Calculated properties

We ran r²SCAN+rVV10 on Ge<sub>2</sub>Sb<sub>2</sub>Te<sub>5</sub> (Cm) and found that its Drude plasma frequency is 0.85 eV, its root mean square (RMS) electron velocity on the Fermi surface is 4.76 ×10⁵ m/s, its product of resistivity and mean free path is 363 ×10⁻¹⁶ Ω m², its min. plasma freq. is 0.38 eV, its maximum Drude plasma frequency is 1.25 eV and its resistivity–mean free path product along the best axis is 191 ×10⁻¹⁶ Ω m².

We ran HSE06 hybrid DFT on V on Nb's site in Sr2AlNbO6 (Fm-3m) and found that its ε(2+/0) − E<sub>v</sub> is 0.51 eV, its E<sub>c</sub> − ε(2+/0) is 4.00 eV, its ε(0/−) − E<sub>v</sub> is 2.11 eV, its E<sub>c</sub> − ε(0/−) is 2.40 eV, its ε(−/2−) − E<sub>v</sub> is 3.18 eV and its E<sub>c</sub> − ε(−/2−) is 1.33 eV.

When La<sub>3</sub>Au<sub>2</sub>Al<sub>4</sub> (C2/m) is calculated with r2SCAN meta-GGA, the La 5d contribution to N(E<sub>F</sub>) in states per eV per La atom is 1.20, the La 4f contribution to N(E<sub>F</sub>) in states per eV per La atom is 0.094, the Au 5d contribution to N(E<sub>F</sub>) in states per eV per Au atom is 0.11 and the Al 3p contribution to N(E<sub>F</sub>) in states per eV per Al atom is 0.49.

We ran r²SCAN and r²SCAN+rVV10 on SrCaMgSbP (Cmc21) (remark: signs depend on the cell's orientation) and found that its clamped-ion electro-optic coefficient r<sub>33</sub> is 0.53 pm/V, its clamped-ion electro-optic coefficient r<sub>42</sub> is -0.52 pm/V, its clamped-ion electro-optic coefficient r<sub>51</sub> is 0.47 pm/V, its clamped-ion electro-optic coefficient r<sub>13</sub> is 0.48 pm/V and its clamped-ion electro-optic coefficient r<sub>23</sub> is -0.55 pm/V.

We ran r2SCAN meta-GGA on AgCuPS<sub>4</sub> (I-4) (biaxially strained by -4.5% in the (001) plane, cell otherwise fixed) and found that its lowest zone-center optical phonon frequency (negative if imaginary) is 57.06 cm-1.

When a Mg substitutional on Bi in KBi<sub>4</sub>F<sub>13</sub> (I-4) (growth conditions giving the lowest defect formation energy) is calculated with r²SCAN with HSE06 band edges (remark: further charges may be stable), the defect formation energy E^f for a mid-gap Fermi level is -0.39 eV.

When LiZnBO<sub>3</sub> (P-1) is calculated with r2SCAN meta-GGA, the C44 is 50.3 GPa, the C55 is 58.1 GPa, the C66 is 42.1 GPa, the C14 is 19.0 GPa, the C15 is 15.9 GPa and the C16 is -14.7 GPa.

When MoRuCo (Amm2) (-0.5% (001) biaxial strain) is calculated with r2SCAN meta-GGA, the V/N is 13 Å³ per atom.

When MoNi<sub>4</sub>Rh (C2/m) is calculated with r2SCAN meta-GGA, the Mo-site V<sub>zz</sub> is 1.94 ×10²¹ V/m², the quadrupole asymmetry parameter for molybdenum is 0.10, the Mo NQCC (absolute value) is 1.03 MHz, the position of the highest-frequency peak in the molybdenum NQR spectrum is 0.309 MHz, the Rh-site V<sub>zz</sub> is 5.28 ×10²¹ V/m² and the quadrupole asymmetry parameter for rhodium is 0.05.

We ran r2SCAN meta-GGA on Cu<sub>4</sub>Ga<sub>3</sub>AlSe<sub>8</sub> (P1) and found that its C44 is 28.3 GPa, its C55 is 44.0 GPa, its C66 is 44.0 GPa, its C14 is -0.5 GPa, its C15 is 0.1 GPa and its C16 is 0.0 GPa.

When Ti3O5F (P-1) is calculated with r²SCAN+U, the electron mass 6° off the [10−1] direction is 1.3 m_0, the electron mass 20° off the [1−11] direction is 5.2 m_0 and the effective electron mass along a direction 10° from [010] is 12 m_0.

When Ca<sub>2</sub>PdAl<sub>3</sub> (P6<sub>3</sub>/mmc) is calculated with r2SCAN meta-GGA, the unscreened Drude plasma energy is 3.84 eV, the minimum Drude plasma frequency over polarization directions is 3.46 eV, the position of the lowest plasmon resonance is 13.46 eV, the −Re(ε)/Im(ε) at a wavelength of 633 nm is 0.30, the solar-weighted absorptance of an optically thick sample is 40 % and the visible light transmission (VLT) through a 10 nm film is 28 %.

We ran r2SCAN meta-GGA on TaCr2Si6 (C222) and found that its N(E<sub>F</sub>) with SOC is 0.14 per eV per atom and its SOC-corrected cohesive energy is 4.95 eV per atom.

When Sr<sub>2</sub>Sc<sub>2</sub>Sb<sub>2</sub>S (I4/mmm) is calculated with r²SCAN+rVV10, the absorptive part ε<sub>2</sub> of the interband dielectric function averaged from 800 to 2500 nm is 7.4.

When Ti<sub>4</sub>FeN<sub>2</sub> (Cmcm) is calculated with r2SCAN meta-GGA, the Ti 3d contribution to N(E<sub>F</sub>) in states per eV per Ti atom is 0.53, the Fe 3d contribution to N(E<sub>F</sub>) in states per eV per Fe atom is 0.67 and the N 2p contribution to N(E<sub>F</sub>) in states per eV per N atom is 0.065.

We ran r²SCAN+rVV10 on C13H9N3O5 (P21) and found that its formation energy relative to the convex hull is 422 meV atom⁻¹, its cohesive energy E<sub>c</sub> is 5.13 eV per atom and its mass density is 1.68 g/cc.

We ran r2SCAN meta-GGA on SrMg<sub>11</sub>Al (C2/m) and found that its reflectivity (450 nm) is 84 %, its reflectivity (550 nm) is 83 %, its reflectivity (633 nm) is 83 % and its reflectivity (650 nm) is 83 %.

When V4Mo2Ga3C3 (C2/c) is calculated with r2SCAN meta-GGA, the V 3d contribution to N(E<sub>F</sub>) in states per eV per V atom is 1.06, the Mo 4d contribution to N(E<sub>F</sub>) in states per eV per Mo atom is 0.79, the Ga 4s contribution to N(E<sub>F</sub>) in states per eV per Ga atom is 0.008, the Ga 4p contribution to N(E<sub>F</sub>) in states per eV per Ga atom is 0.10 and the C 2p contribution to N(E<sub>F</sub>) in states per eV per C atom is 0.048.

When electron transport in CaAuSb (P6<sub>3</sub>/mmc) is calculated with r²SCAN with spin–orbit coupling (remark: The undoped crystal's own electrons and holes change the coefficient by 10 μV/K or more up to 10²⁰ per cm³ at 300 K, up to 10²⁰ at 600 K and up to 10²¹ at 900 K, and the second set's often at heavier doping and lower temperature too. Those values, of which some even have their sign reversed, hang on the overlap, and on giving electrons and holes the same relaxation time. r2SCAN can close a real gap), the 300 K Seebeck coefficient when doped to 1e+18 carriers per cubic centimeter is 28 uV/K, the 300 K Seebeck coefficient when doped to 1e+19 carriers per cubic centimeter is 25 uV/K, the 300 K Seebeck coefficient when doped to 1e+20 carriers per cubic centimeter is -49 uV/K and the 300 K Seebeck coefficient when doped to 1e+21 carriers per cubic centimeter is -42 uV/K.

When AgHgAlGaO<sub>4</sub> (P-6m2) (2:2 superlattice) is calculated with rMGGAC, the electronic density of states near the Fermi level (within about 0.4 eV) is 0.277 states/eV per atom.

We ran r2SCAN meta-GGA on W<sub>3</sub>Ru<sub>3</sub>Pt<sub>2</sub> (Pmmm) and found that its ε″ (interband, 3 eV) is 26 and its ε″ (interband, 5 eV) is 12.

We ran r²SCAN+rVV10 on Ca<sub>2</sub>PI(10-14) on a tetragonal BaTiO<sub>3</sub>(100) substrate and found that its work of separation per unit area is 1.08 J/m2, its shortest interatomic distance across the interface is 2.26 Å and its interface dipole potential step ΔV is 0.154 eV.

We ran r2SCAN meta-GGA on Ba<sub>5</sub>Sn<sub>3</sub> (I4/mcm) and found that its net magnetic moment μ is 0.0 Bohr magnetons per atom.

When Na<sub>5</sub>CaTaP<sub>4</sub> (Cc) is calculated with r2SCAN meta-GGA, the SOC-corrected cohesive energy is 3.38 eV per atom.